DFT results

When InGaSSe2 (R3m, No. 160) is calculated with r²SCAN+D3(BJ), the volume of the unit cell (hexagonal axes) is 366.1 Å³ and the number of formula units Z is 3. When Ba2Sn3O8 (C2/m) is calculated with r²SCANh, the volume of the unit cell (26 atoms) is 418.1 Å³. When RbCrSe (P4/nmm, No. 129) is calculated with r²SCAN, the volume of the unit cell is 161.5 Å³ and the number of atoms in the cell is 6. When TiVInC (P63mc, No. 186) is calculated with GGA-PBEsol, the volume of the unit cell (8 atoms) is 110.3 Å³. When Mo2Re (I4/mmm, No. 139) is calculated with r²SCAN, the volume of the unit cell (6 atoms) is 92.10 Å³. We ran r²SCAN on lanthanum scandate (P-6m2, No. 187) and found that its volume of the unit cell is 93.39 Å³ and its number of atoms in the cell is 5. When GaSiTe (R-3m, No. 166) is calculated with r²SCAN+rVV10, the volume of the unit cell (hexagonal axes) is 479.0 Å³ and the number of formula units Z is 6. We ran r²SCAN on PdPtAl (Pnma, No. 62) and found that its volume of the unit cell (12 atoms) is 173.4 Å³. We ran r²SCAN+rVV10 on SnSe2 (R-3m) and found that its volume of the unit cell (hexagonal axes, 9 atoms) is 240.9 Å³. When Li2ZnGeTe4 (I-42m, No. 121) is calculated with GGA-PBEsol, the volume of the unit cell (16 atoms) is 459.8 Å³. We ran PET-OMat-S (machine-learned potential) on In2Ga2As3Bi (P3m1, No. 156) and found that its volume of the unit cell (8 atoms) is 232.2 Å³. We ran LAK on Nb3WSi2 (C2, No. 5) and found that its volume of the unit cell is 392.9 Å³, its number of atoms in the cell is 24 and its volume per atom is 16.37 Å³. We ran N12 on defect stannite ZnGa2Se4 (I-42m) and found that its volume of the unit cell (Z = 2) is 332.1 Å³. When Li3MgMnN3 (R-3, No. 148) is calculated with r²SCAN, the volume of the unit cell (hexagonal axes, Z = 6) is 471.4 Å³. When tetragonal PTO (P4mm, No. 99) is calculated with GGA-PBE, the volume of the unit cell is 70.27 Å³ and the number of atoms in the cell is 5. We ran GGA-PBE on SrThRu4 (P-3m1, No. 164) and found that its volume of the unit cell (12 atoms) is 228.7 Å³. We ran rVV10 on XeC2O4F2 (C2/m, No. 12) and found that its volume of the unit cell (18 atoms) is 302.3 Å³. When LiBiTe2 (R-3m) is calculated with LDA, the volume of the unit cell (hexagonal axes) is 331.0 Å³, the number of atoms in the cell is 12 and the volume per atom is 27.58 Å³. When Cu5TeS4 (P-3m1, No. 164) is calculated with r²SCAN+rVV10, the volume of the unit cell is 1078 Å³ and the number of formula units Z is 6. When LiBiZr2O6 (R3, No. 146) is calculated with MACE-MPA-0 (machine-learned potential), the volume of the unit cell (hexagonal axes, Z = 3) is 417.5 Å³. When RbSn3 (P63/mmc) is calculated with GGA-PBEsol, the volume of the unit cell (Z = 2) is 267.0 Å³. We ran MACE-MPA-0+D3(BJ) (machine-learned potential) on MgZn3O4 (Pmm2) and found that its volume of the unit cell is 96.64 Å³, its number of atoms in the cell is 8 and its volume per atom is 12.08 Å³. We ran r²SCAN+rVV10 on platinum monoboride (R-3m, No. 166) and found that its volume of the unit cell (hexagonal axes, 12 atoms) is 138.7 Å³. When Fe4Ga (I4/m, No. 87) is calculated with r²SCAN, the volume of the unit cell is 121.7 Å³ and the number of atoms in the cell is 10. We ran PET-MAD-S 1.6 (machine-learned potential) on YAl5N6 (C2/m) and found that its volume of the unit cell (Z = 2) is 224.1 Å³. We ran r²SCAN+U on CuAlF5 (C2/c, No. 15) and found that its volume of the unit cell is 315.3 Å³ and its number of atoms in the cell is 28. We ran r²SCAN on LaCuO3 (Pbcm, No. 57) and found that its volume of the unit cell (Z = 4) is 278.0 Å³. When LaPdPb2 (Cmcm, No. 63) is calculated with GGA-PBEsol, the volume of the unit cell (Z = 4) is 425.6 Å³. We ran PET-OMAD-S (machine-learned potential) on Y2TaAsO8 (Cm, No. 8) and found that its volume of the unit cell is 290.5 Å³ and its number of atoms in the cell is 24. We ran r²SCAN+rVV10 on WSnO4 (P213) and found that its volume of the unit cell is 377.5 Å³ and its number of atoms in the cell is 24. When AgSc2Au (Fm-3m, No. 225) is calculated with r²SCAN-L, the volume of the unit cell is 315.8 Å³ and the number of atoms in the cell is 16. When VCoSi (Pnma, No. 62) is calculated with rVV10, the volume of the unit cell is 145.9 Å³ and the number of atoms in the cell is 12.